* LaGa₆ (No. 221): rSCAN cell volume (7 atoms) 199.7 Å³
* NiPd₂O₃ (No. 15): r2SCAN+U volume of the conventional unit cell (24 atoms) 287.0 Å³